Calculated properties

Crystal, Space group, System, Theory, Result
hexagonal MnFeGe, P6_3/mmc, at a pressure of 9 GPa, WC, magnetic moment per atom 0.87 Bohr magnetons per atom
AgZn2InS4, I-42m, (110) surface, r2SCAN meta-GGA, γ_surf 0.49 J m⁻²
tetragonal MoW8, I4/mmm, -, GGA-PBEsol, average volume per atom 15.7 A^3/atom
cubic ordered Cd0.25Zn0.75S, P-43m, S_{Cd}, r²SCAN with HSE06 band edges, "ZPL for capture of a valence-band hole (initial charge state -1) 1.93 eV; E_rel (h⁺ capture at q = -1) 1.18 eV; mean phonon energy Eph for capture of a hole by the -1 charge state 12 meV; S (Huang–Rhys, lower bound) for h⁺ capture at q = -1 97.0; classical nonradiative hole-trapping barrier (defect charge -1 before capture) 0.12 eV; luminescence band maximum for radiative capture of a hole by the defect with charge -1 0.76 eV"
orthorhombic Sc2FeNiGa4, Amm2, -, r2SCAN meta-GGA, elastic stiffness C11 167 GPa; elastic stiffness C12 107 GPa; elastic stiffness C13 63.9 GPa; elastic stiffness C22 189 GPa; elastic stiffness C23 59.3 GPa; elastic stiffness C33 183 GPa
ordered Hf0.5Zr0.5O2, Pc, "H_{i}–F_{O}, modeled as an ordered alloy", r2SCAN meta-GGA, Eb for F_{O}^• + H_{i}^• ⇌ (F_{O}-H_{i})^•• (isolated defects minus complex) -0.09 eV; Eb for F_{O}^• + H_{i}′ ⇌ (F_{O}-H_{i})^× (isolated defects minus complex) 0.32 eV; Eb for F_{O}′ + H_{i}′ ⇌ (F_{O}-H_{i})′′ (isolated defects minus complex) 0.76 eV
orthorhombic NbPd2, Immm, -1.2% (001) biaxial strain, r2SCAN meta-GGA, D(E) averaged from about 0.2 eV below to about 0.2 eV above EF 0.583 states/eV per atom; average Fermi velocity 5.834 10⁵ m/s; elastic strain energy 5.365 meV per atom; average of the two in-plane principal stresses (tension taken as positive) -4.659 GPa
monoclinic PrSmCl3, C2/m, -, r²SCAN+rVV10 shifted to the HSE06 gap, nb(589 nm) 1.61; refractive index at 589 nm for light polarized at 16° to a 1.94; n at 589 nm along the indicatrix axis 43° from the crystallographic c axis 2.92
monoclinic Rb3Mg2NpS6, C2/m, -, HSE06 hybrid DFT, calculated VBM–CBM gap 1.93 eV
chalcopyrite MgSiP2, I-42d, on the lattice of CdSiP2, PET-OMAD-S (machine-learned potential), lowest optical-branch frequency at the BZ center (negative for an imaginary mode) 110.3 1/cm
open-framework Si (Si24), Cmcm, -1% biaxial strain in the (010) plane, GFN1-xTB (tight binding), lowest optical-branch frequency at the BZ center (negative for an imaginary mode) 43.77 1/cm
tetragonal Mn5Te4, I4/m, ferromagnetic order, r2SCAN meta-GGA, unit-cell parameter a 10.49 Å; c-axis length 4.081 Å; mass density 5.807 g/cm3; average nearest-neighbour interatomic distance 2.876 Å
GeAsP, C2, at 300 K, r²SCAN+rVV10, median heat-carrier speed in the least thermally conductive direction 1.1 km/s; median relaxation time τ of the heat carriers in the most thermally resistive direction 66 ps
tetragonal Pd5SbSe, P4/mmm, -, r2SCAN meta-GGA, antimony electric field gradient (Vzz) -2.26 ×10²¹ V/m²; asymmetry parameter η of the Sb EFG tensor 0.00; absolute value of eQV_zz/h at the antimony nucleus 29.7 MHz; highest-frequency Sb NQR line 8.91 MHz; selenium electric field gradient (Vzz) 9.02 ×10²¹ V/m²; asymmetry parameter η of the Se EFG tensor 0.00
orthorhombic Fe2Ge, Pbcm, -, r2SCAN meta-GGA, enthalpy of formation 0.04 eV per atom
tetragonal Cu3AlTe4, I-42m, -, r²SCAN+rVV10, density of states at the Fermi level with spin-orbit coupling 0.56 per eV per atom